DFT results

r2SCAN+rVV10 predicts that amorphous In15.1Sn9.7Ge6.5Zr4.7O64.2 (remark: a learned potential made the glass) has an average Ge Born effective charge Z* of 3.53 e, an average In Born effective charge Z* of 3.38 e, an average O Born effective charge Z* of -2.12 e, an average Sn Born effective charge Z* of 4.07 e and an average Zr Born effective charge Z* of 4.91 e.